Calculated properties

| Compound | Symmetry | Case | measured | Method | Remark | Result |
|---|---|---|---|---|---|---|
| CaP | P-62m | - | - | full matrix elements in PBEsol, on HSE06's bands | - | μ_e from full e–ph matrix elements 93 cm²/(V s); full-matrix-element hole mobility 87 cm²/(V s) |
| KMg2FeAlSi3O12 | P1 | - | - | r²SCAN+U | - | number of 3p electrons per potassium atom in filled states 6.0; barycentre of the filled part of the K 3p band referenced to the valence band edge E_v -11.38 eV; number of 3d electrons per iron atom in filled states 5.6; barycentre of the filled part of the Fe 3d band referenced to the valence band edge E_v -5.13 eV; number of 3p electrons per aluminum atom in filled states 0.7; barycentre of the filled part of the Al 3p band referenced to the valence band edge E_v -3.56 eV |
| YScO3/LaGaO3 interface, pseudomorphic on SrTiO3(001) | - | - | - | a dielectric-dependent hybrid with spin–orbit coupling | this method failed a lab check: barrier for electrons | CBO (LaGaO3 − YScO3) -1.107 eV |
| MoPt2S4Te2 | C2/m | - | - | r2SCAN | doubtful: the gap is so narrow that the bands may be crossed or inverted | theoretical bandgap energy 0.03 eV |
| monoclinic BaBiO3 | C2/m | - | - | r²SCAN+rVV10 | - | theoretical minimum direct band gap 1.28 eV |
| LaMnOSe2 | C2/m | - | - | r2SCAN | - | highest phonon frequency ω_max 521 cm⁻¹; ⟨ω_ph⟩ 181 cm⁻¹; equivalent Debye temperature for the first phonon frequency moment 347 K; largest phonon band gap 39 cm⁻¹; zero-point energy (ZPE) 33.6 meV atom⁻¹; c_V(298 K) 0.313 J g⁻¹ K⁻¹ |
| ordered Ta0.5Nb0.5Mn | Fm-3m | - | - | r2SCAN | - | absorption cross section per unit volume of a small sphere in water from 400 to 700 nm 6.8 μm²/μm³; absorption cross section per unit volume of a small sphere in water from 700 to 1350 nm 2.0 μm²/μm³ |
| β-cristobalite SiO2 | I-42d | - | SiO2 (quartz, P3121): refractive index = 1.5442 (at 589 nm, 293 K); SiO2 (α-quartz, P3121): exciton binding energy = 0.6 eV (single crystal, approximate, absorption edge minus first exciton peak) | HSE06+BSE | - | lowest direct exciton binding energy 1.293 eV; refractive index at 589 nm including excitonic effects 1.527 |
| ZnSiSbAs | I212121 | (1+1) SL | - | HSE06 | - | volume per atom 24.5 Å3/atom |
| BaY4Si5O17 | P21/m | (100) surface | - | r2SCAN | - | γ_surf 1.24 J m-2 |
| TcOF2 | Pnna | - | - | r²SCAN shifted to the HSE06 gap | - | n(0) 2.13; electronic dielectric constant 4.54; n at 589 nm 2.32; long-wavelength birefringence 0.584; double refraction for 589 nm light 0.821; lowest photon energy with direct absorption coefficient α_dir ≥ 1 μm⁻¹ 2.72 eV |
| NiSi2/3C-SiC (100) interface | - | - | - | r2SCAN | - | interfacial energy per unit area (γ_int) 1.59 J m-2 |